Calculated properties

Ba2MnHfSe5 (Cmc21), at 600 K by r2SCAN+rVV10 → lattice thermal conductivity 0.68 W/(m K), isotopically pure lattice thermal conductivity 0.68 W/(m K), lattice thermal conductivity in 100 nm grains 0.60 W/(m K), lattice thermal diffusivity 0.46 mm²/s, isochoric heat capacity 1.47 MJ/(m³ K), heat capacity weighted anharmonic linewidth percent of frequency 5.9